DFT results

We ran r2SCAN on MoPt6In (P4/mmm) and found that its states at Fermi level with spin-orbit coupling is 0.51 per eV per atom. When Ba8Rh2Pt (C2/m) is calculated with r2SCAN+rVV10, the states at Fermi level with spin-orbit coupling is 0.68 per eV per atom. We ran r2SCAN+rVV10 on Pd5SnTe2 (I4/mmm) and found that its states at Fermi level with spin-orbit coupling is 0.34 per eV per atom. We ran r2SCAN on MgCuAu2 (P4/mmm) and found that its states at Fermi level with spin-orbit coupling is 0.26 per eV per atom. We ran r2SCAN on CrCoIr6 (P-6m2) and found that its states at Fermi level with spin-orbit coupling is 0.78 per eV per atom and its cohesive energy with spin-orbit coupling is 5.89 eV/atom. We ran r2SCAN on Ca2Ni3PdSn4 (P-4m2) and found that its states at Fermi level with spin-orbit coupling is 0.50 per eV per atom. We ran r2SCAN on Hf3PTe3 (I4_132) and found that its states at Fermi level with spin-orbit coupling is 0.26 per eV per atom. We ran r2SCAN on LaAu3Al7 (R-3c) and found that its states at Fermi level with spin-orbit coupling is 0.18 per eV per atom. When BaCa2Pt7B2 (R-3m) is calculated with r2SCAN, the states at Fermi level with spin-orbit coupling is 0.24 per eV per atom. We ran r2SCAN on LaIrIn4Ga (P4/mmm) and found that its states at Fermi level with spin-orbit coupling is 0.32 per eV per atom. When PtInGe (C2/m) is calculated with r2SCAN, the states at Fermi level with spin-orbit coupling is 0.34 per eV per atom. We ran r2SCAN+rVV10 on In2Te (P-3m1) and found that its states at Fermi level with spin-orbit coupling is 0.32 per eV per atom. When Hf4AlC2Bi (P-6m2) is calculated with r2SCAN, the states at Fermi level with spin-orbit coupling is 0.27 per eV per atom. When TiAuZn6 (P4/mmm) is calculated with r2SCAN, the states at Fermi level with spin-orbit coupling is 0.32 per eV per atom. When Pt3CuB (R-3m) is calculated with r2SCAN, the states at Fermi level with spin-orbit coupling is 0.46 per eV per atom and the cohesive energy with spin-orbit coupling is 5.31 eV/atom. When AmTiSi3O9 (P-6c2) is calculated with r2SCAN+U, the states at Fermi level with spin-orbit coupling is 0.46 per eV per atom.